Q: What does MACE-MPA-0 (machine-learned potential) give for IrCo3 [Imm2] (+0.8% biaxial strain in the (001) plane)?
A: The volume per atom is 12 Å³ per atom.

Q: What does DFT-r2SCAN give for zinc palladium fluoride (ZnPdF₄) [I4̄, #82]?
A: The first-order pressure coefficient of the electronic gap is -122 meV/GPa, the computed volume deformation potential of the band gap aV is 3.16 eV, the computed direct band gap deformation potential ∂Eg,dir/∂ln V is 3.23 eV and the B is 25.8 GPa.

Q: What does r2SCAN + spin-orbit coupling give for holes in YAgTe2 [P-421m] (remark: The undoped crystal's own electrons and holes change the coefficient by 10 μV/K or more up to 10¹⁸ per cm³ at 900 K, and the second set's often at heavier doping and lower temperature too. Those values hang on the gap, and on giving electrons and holes the same relaxation time. r2SCAN usually makes a gap too narrow. HSE06 gives these bands a gap of 1.38 eV)?
A: The thermoelectric power (TEP) at 600 K with doping of 1e+18 per cubic centimetre is 554 μV/K, the thermoelectric power (TEP) at 600 K with doping of 1e+19 per cubic centimetre is 359 μV/K, the thermoelectric power (TEP) at 600 K with doping of 1e+20 per cubic centimetre is 183 μV/K and the thermoelectric power (TEP) at 600 K with doping of 1e+21 per cubic centimetre is 76 μV/K.

Q: What does r2SCAN+rVV10 give for SrCaI4 [P2/m]?
A: The minimum calcium–iodine bond distance d_min is 3.14 angstrom and the minimum strontium–iodine bond distance d_min is 3.26 angstrom.

Q: What does DFT-r2SCAN give for PbAg₂SiS₃Se [P1, #1]?
A: The direction-averaged hole mass mh (harmonic mean) is 0.558 m0.

Task: estimate the HSE06 + spin-orbit coupling result for the SiGe (Ge content 46.875%)/Ge heterojunction on a (001) Ge substrate.
Answer: electron barrier from Si₀.₅₃₁₂₅Ge₀.₄₆₈₇₅ into Ge 0.373 eV, hole barrier from Si₀.₅₃₁₂₅Ge₀.₄₆₈₇₅ into Ge -0.303 eV, computed Eg(Si₀.₅₃₁₂₅Ge₀.₄₆₈₇₅) 0.646 eV and computed Eg(Ge) 0.716 eV

Task: estimate the HSEsol result for Cu₁₆Zn₇InSn₈PTe₇Se₂₄ [Cm, #8].
Answer: ΔEf -0.5 eV/atom

Q: What does DFT-r2SCAN give for ordered Sc₂Si₀.₅Ge₀.₅S [P2/m, #10]?
A: The volume per atom is 19 Å³ per atom.

Q: What does r2SCAN+rVV10 with HSE06 band edges give for interstitial H in CaYCuTeSe₂ [Cmcm, #63] (under the most favorable growth conditions for the defect) (remark: further charges may be stable)?
A: The E_f(q = +1, EF = E_VBM) is 1.30 eV, the E_f(q = 0, EF = E_VBM) is 2.11 eV and the E_f(q = -1, EF = E_VBM) is 2.83 eV.

Task: estimate the DFT-r2SCAN result for Al3B4N7 [R3m] (+1% uniaxial strain along [11-20]).
Answer: length of lattice vector c 48.20 angstrom, D_calc 3.338 g/cm3, average nearest-neighbour interatomic distance 1.615 angstrom, minimum distance from B to its nearest neighbors 1.519 angstrom, longest B–neighbour distance in the first coordination sphere 1.724 angstrom and mean lateral strain ε_lat -0.222 %

Task: estimate the DFT-r2SCAN result for the (010) surface of FeCoB [Fmmm] (ending in half a plane of Fe over 2 B).
Answer: E_vac − EF 4.8 eV

Q: What does DFT-PBEsol give for CsRbPbZn₂S₄ [Cm, #8]?
A: The volume per atom is 26 Å³ per atom.